Task: estimate the HSE06 result for monoclinic TbP5O14 (P2_1/c) (remark: 4f levels left out).
Answer: calculated minimum vertical gap between the valence and conduction bands 7.53 eV

Q: What does r2SCAN give for orthorhombic PdAu14In (Amm2)?
A: The number of 5p electrons per indium atom in filled states is 2.3 and the In 5p-band center vs. EF (occupied states) is -4.43 eV.

Q: What does r²SCAN+rVV10 with HSE06 band edges give for cubic Fe (110) on top of tetragonal AgAlTe2 (110) (remark: this method failed a lab check: a barrier's change between two metals on one substrate)?
A: The Ec − EF at the interface is 0.81 eV and the EF − Ev at the interface is 1.15 eV.

Task: estimate the r2SCAN result for an isolated Si impurity in cubic PbOsO3 (Fd-3m) (remark: it replaces Os).
Answer: E_sol at the solubility limit 1.45 eV and solute misfit volume -9.3 Å³ per solute atom

Q: What does r2SCAN give for hexagonal Ca2IrO4 (P-62m)?
A: The μ0M is 0.046 T and the P(EF) is -41 %.

Q: What does r2SCAN give for cubic CsTe2O6 (Fd-3m)?
A: The volume-specific absorption cross-section σ_abs/V of a small sphere in H₂O (400–700 nm) is 8.0 μm²/μm³ and the volume-specific absorption cross-section σ_abs/V of a small sphere in H₂O (700–1350 nm) is 29 μm²/μm³.

Q: What does r2SCAN give for hexagonal Y3Rh2PtIn3 (P-62m) (remark: metallic, and in good metals electrons carry most of the heat)?
A: The K/G is 3.48, the longitudinal elastic wave velocity (vl) is 4.13 km/s, the S-wave velocity VS is 1.88 km/s, the average sound velocity is 2.12 km/s, the TD is 227 K and the minimum lattice thermal conductivity is 0.57 W/(m K).

Q: What does r²SCAN+rVV10 give for a neutral Sb vacancy in GaAl3Sb4 (P-43m) (Sb-rich)?
A: The unrelaxed defect formation energy is 4.23 eV and the change in net magnetic moment is 0.9 μB.

Task: estimate the r²SCAN with spin–orbit coupling result for CsBa2Mn2F11 (I4/mmm).
Answer: magnetocrystalline anisotropy constant 0.78 MJ/m³ and magnetocrystalline anisotropy energy 0.67 meV per magnetic atom

Q: What does RPA@r²SCAN give for orthorhombic VC (Cmcm) (remark: doubtful: it includes the strain energy of another functional's geometry)?
A: The E_f is 0.04 eV/atom.
Experiment gives VC (Fm-3m) a formation enthalpy of -101 kJ/mol (298 K).

Task: estimate the r2SCAN result for tetragonal TlRbLi2TeSe (P4mm) (SL with (m, n) = (1, 1)) (remark: doubtful: it includes the strain energy of another functional's geometry).
Answer: E_f -1.07 eV/atom

Task: estimate the r2SCAN result for monoclinic Sr2Zr3O8 (C2/m) (P = 8 GPa).
Answer: calculated Eg 4.47 eV

Q: What does r2SCAN give for hexagonal TmNiP (P6_3/mmc)?
A: The C11 is 268 GPa, the C12 is 116 GPa, the C13 is 92.5 GPa, the C33 is 164 GPa and the C44 is 76.2 GPa.

Task: estimate the r²SCAN+rVV10 result for SmHoBr3 (C2/m) (remark: 4f levels left out).
Answer: hull distance 0.0 meV atom⁻¹ and density ρ 6.16 g/cm^3

Task: estimate the PBEsol result for trigonal In2Al4P5Sb (P3m1).
Answer: lowest ω_opt(Γ) (< 0 if imaginary) 34.20 cm⁻¹, average κL at 300 K 18.39 W/(m K), lattice thermal conductivity κ⊥ (normal to c) at 300 K 23.39 W/(m K) and directionally averaged lattice thermal conductivity at 300 K without isotope scattering 18.46 W/(m K)

Task: estimate the r²SCAN+SOC result for YSc5N6 (P-3m1).
Answer: calculated Eg 0.31 eV